SmMnB4 [Pbam]
functional: DFT-r2SCAN
remark: 4f levels left out
theoretical electronic band gap: 0.0 eV

monoclinic VSn3S6Se2 [No. 10], Ga substitutional on Sn (Ga_Sn) (site 2 of 3), 1 in 6
functional: MACE-MPA-0 (machine-learned potential)
remark: doubtful: it includes the strain energy of another functional's geometry
energy of substitution: 0.2 eV

monoclinic Cs2Np2PuTe6 [No. 12]
functional: r2SCAN+rVV10
zz component of the Cs electric-field-gradient tensor in its principal axis system: -8.12 ×10²¹ V/m²
η of the EFG at Cs: 0.05
magnitude of CQ(Cs): 0.673 MHz
highest Cs NQR frequency: 0.144 MHz

LaPd2Al [R-3m]
functional: mBEEF
cell volume per atom: 21 Å³ per atom